PBE run on cubic lead titanate in Pm-3m finished: conventional cell volume (Z = 1) = 62.51 Å³
MS2 run on Rb2Zn3(SeO3)4 in P21/c finished: conventional cell volume (Z = 4) = 1490 Å³